{"formula": "Os₂O₃F₇", "sg": "P2₁/c", "case": "189Os Mössbauer spectrum", "xc": "r²SCAN+rVV10", "mean IS (rel. to Ir-189 source) [mm/s]": -1.35}